Computed values

InNaS in R-3m | PET-OMat-S (machine-learned potential) | unit cell volume (hexagonal axes, 36 atoms): 1088 Å³
SrAlSi in P-6m2 | DFT (r2SCAN) | unit-cell volume (3 atoms): 74.76 Å³
LiPbOBr in P4/nmm | DFT (r2SCAN) | conventional cell volume: 187.6 Å³ | number of formula units Z: 2 | volume per atom: 23.45 Å³
Pt6AuBi in Fm-3m | PET-OMat-S (machine-learned potential) | unit-cell volume: 542.9 Å³ | number of atoms in the cell: 32